Simulation summary

| formula | space group | case | functional | remark | result |
|---|---|---|---|---|---|
| ordered Hf0.5Ti0.5ZrO | P1 | at p = 4.5 GPa | PBEsol+DMFT | - | electronic heat capacity coefficient γ 2.364 mJ/(mol K²) |
| half-Heusler PtTiGe | F-43m | - | r²SCAN | - | mean linear thermal expansion coefficient at 300 K 6.891 10⁻⁶/K; mean Grüneisen parameter at 300 K 1.593; heat capacity at constant pressure at 300 K 69.90 J/(mol K); entropy at 298.15 K 90.66 J/(mol K) |
| Sn2WTi | P-3m1 | - | PET-OMat, harmonic, on a structure that the potential relaxed and DFT didn't | - | ratio of the lowest phonon gap's upper edge to its lower (1 if there is no gap) by a learned potential 1; zero-point energy by a learned potential 27.3 meV per atom; vibrational entropy at 298 K by a learned potential 153.2 J/(mol K) |
| amorphous Co69B24Zr7 | - | - | r²SCAN | a learned potential made the glass | vibrational entropy at 300 K 2.98 k_B per atom; zero-point energy 50.4 meV/atom |
| Ga2Co7Sc3 | R-3m | - | r²SCAN | - | energy above hull 40 meV/atom; cohesive energy 4.53 eV/atom; states at Fermi level 0.71 per eV per atom; unenhanced Sommerfeld coefficient 20.0 mJ/(mol K²); density 6.89 g/cm³ |
| Rh2TaAl | I4/mmm | - | r²SCAN | - | energy above hull 40 meV/atom; cohesive energy 6.43 eV/atom; states at Fermi level 0.33 per eV per atom; unenhanced Sommerfeld coefficient 3.16 mJ/(mol K²); density 11.66 g/cm³; formation energy with spin-orbit coupling -0.826 eV/atom |
| FeTaB | Pmma | - | r²SCAN | - | energy above hull 48 meV/atom; cohesive energy 6.82 eV/atom; states at Fermi level 0.41 per eV per atom; unenhanced Sommerfeld coefficient 2.88 mJ/(mol K²); density 12.48 g/cm³; formation energy with spin-orbit coupling -0.551 eV/atom |
| InY2CaO | P4/mmm | - | r²SCAN | - | energy above hull 15 meV/atom; cohesive energy 4.70 eV/atom; states at Fermi level 0.40 per eV per atom; unenhanced Sommerfeld coefficient 4.75 mJ/(mol K²); density 5.28 g/cm³ |